Calculated properties

* Ti4Sn2CN in P-3m1: DFT (r2SCAN) electronic density of states N(EF) with SO coupling 0.58 per eV per atom